Simulation summary

With r2SCAN+U, we obtain for PbSb2O6-type MnSb2O6 an elastic tensor component C11 of 293 GPa, an elastic tensor component C12 of 140 GPa, an elastic tensor component C13 of 68.8 GPa, an elastic tensor component C33 of 141 GPa, an elastic tensor component C44 of 44.3 GPa and an elastic tensor component C15 of -4.0 GPa.
Calculations on monoclinic WInSrBaO6 [C2/c, monoclinic] with r2SCAN+U yield an elastic tensor component C46 of 0.5 GPa.